Computed values

Compound	Symmetry	Functional	Remark	Result
Ba₂YbAl₂O₆	R3̄m, rhombohedral	DFT-r2SCAN	the magnetic order is undecided	magnetic moment 0.05 μB per formula unit
Pb16CrTi15O48	I4/mmm	r²SCANh	the magnetic order is undecided	total spin moment 2.00 μB/formula unit
MnCo2Ga3	P4/mmm	DFT-r2SCAN	-	total magnetic moment 0.00 μB per formula unit
Ag₄AlF₇	C2/m, monoclinic	r²SCAN+rVV10	-	net magnetic moment 0.00 μB/formula unit
LaHfO	P2₁/m, monoclinic	DFT-r2SCAN	-	net magnetic moment 0.00 μB/formula unit
Ti4V2O9	Cc	r²SCAN+U	-	total spin moment 0.00 μB per formula unit
Fr2MoAgI6	Fm-3m	EV93	another spin order may be lower	total spin moment 3.0 μB/formula unit
SrTiSi₂O₇	Cmcm, orthorhombic	DFT-r2SCAN	-	total spin moment 0.00 μB per formula unit
Li2TbTl	Fm-3m	DFT-PBEsol	4f moments left out	total magnetic moment 0.00 μB per formula unit
Ca₄GaSn₃	Pmm2, orthorhombic	DFT-r2SCAN	-	total magnetic moment 0.00 μB/formula unit
Zn2InN	P1	DFT-r2SCAN	-	magnetic moment per formula unit 0.00 μB
Ti₅Ni₃	P4/mmm, tetragonal	r²SCAN+rVV10	the magnetic order is undecided	magnetic moment 0.00 μB/formula unit
NaSr₆Ni₈Ir₂Zn₃Si₂	P3̄m1, trigonal	r²SCAN+rVV10	-	total magnetic moment per formula unit 0.00 μ_B
Ti₃Cu	Pm3̄n, cubic	DFT-PBEsol	-	magnetic moment per formula unit 0.00 μB
BaGdGe2	Cmcm	DFT-r2SCAN	another spin order may be lower	net moment 7.95 μB/formula unit
Ba₄Sr₂C₉	C2/m, monoclinic	r²SCAN+rVV10	-	net magnetic moment 0.00 μB/formula unit
CoAgCu	P3m1, trigonal	PW91	not the ground state	magnetic moment 1.54 μB per formula unit
cubic perovskite KNiF₃	-	DFT-r2SCAN	-	total magnetic moment 0.00 μB per formula unit
CaNi₇Pt₅₆	Fm3̄m, cubic	DFT-r2SCAN	-	total magnetic moment 19.60 μB/formula unit
DyAl₂Si	Cmcm, orthorhombic	DFT-r2SCAN	4f moments left out	total magnetic moment per formula unit 0.00 μB
BaSnVN₃	P2₁/c, monoclinic	DFT-r2SCAN	-	magnetic moment 0.00 μB/formula unit
Sc₅SeS₄	R3̄m, rhombohedral	DFT-r2SCAN	-	net moment per formula unit 0.00 μB
InCrSe₂	P6₃/mmc, hexagonal	DFT-r2SCAN	the magnetic order is undecided	net moment 3.0 μB/formula unit
CaPd₂Cu	I4/mmm, tetragonal	DFT-r2SCAN	-	magnetic moment per formula unit 0.00 μB
Mn₂Ni₃Au₃	Pmmm, orthorhombic	DFT-PBEsol	another spin order may be lower	total magnetic moment 9.17 μB per formula unit
RbBiMo2O8	Pccm	r²SCAN+rVV10	-	magnetic moment 0.00 μB/formula unit
ilmenite-type CuVO3	R-3	r²SCAN+U+rVV10	-	net magnetic moment 0.00 μB per formula unit
Li₆Sr₂HgO₆	R3̄, rhombohedral	DFT-PBEsol	-	total magnetic moment per formula unit 0.00 μ_B
CdZn2S3	Cc	r²SCAN+rVV10	-	total magnetic moment 0.00 μB per formula unit
Cs2TiBr6	Fm-3m	r²SCAN+rVV10	-	magnetic moment 0.00 μB/formula unit
YBC₂N₂	R3̄m, rhombohedral	r²SCAN+rVV10	-	net magnetic moment 0.00 μB/formula unit
Cs2BaIrO4	I-4m2	DFT-r2SCAN	not the ground state	magnetic moment per formula unit 0.00 μB